With PET-MAD-S 1.6 (machine-learned potential), we obtain for rhombohedral Al7P6As (R3m, #160) a cell volume (hexagonal axes, 42 atoms) of 875.5 Å³.
Calculations on monoclinic B2H5Cl (P2_1, #4) with r2SCAN+D4 yield a unit-cell volume of 203.4 Å³, a number of formula units Z of 2 and a volume per atom of 12.71 Å³.
Calculations on monoclinic Mn3HgTe4 (Pm, #6) with SevenNet-l3i5 (machine-learned potential) (remark: not the ground state) yield a conventional cell volume of 269.7 Å³ and a number of formula units Z of 1.
With r2SCAN meta-GGA, we obtain for C15 HfZn2 (Fd-3m, #227) a conventional cell volume (Z = 8) of 386.1 Å³.
With PET-OMat-S (machine-learned potential), we obtain for rhombohedral Al4Te3 (R-3m, #166) a unit cell volume (hexagonal axes) of 520.7 Å³ and a number of atoms in the cell of 21.
Calculations on cubic ScCu3 (Pm-3n, #223) with r2SCAN meta-GGA yield a cell volume V (Z = 2) of 110.6 Å³.
Calculations on Ce3C2N (P-3m1) with r2SCAN meta-GGA yield a unit cell volume (Z = 1) of 102.9 Å³ and a volume per atom of 17.15 Å³.
With r2SCAN meta-GGA, we obtain for tetragonal Fe5Ga2Si (P4/mmm, #123) a cell volume V of 97.04 Å³ and a number of atoms in the cell of 8.
With MS-B86bl, we obtain for SrCuSeF (P4/nmm) a volume of the unit cell of 149.2 Å³ and a number of atoms in the cell of 8.
With DFT (PBE), we obtain for CrRh6SnC (F-43m) a unit cell volume (Z = 4) of 501.5 Å³.
Calculations on rhombohedral PbGePAs (R3m, #160) with DFT-LDA yield a unit-cell volume (hexagonal axes) of 283.2 Å³ and a number of atoms in the cell of 12.
With r2SCAN meta-GGA, we obtain for L12 FePd3 a volume of the unit cell of 57.60 Å³ and a number of formula units Z of 1.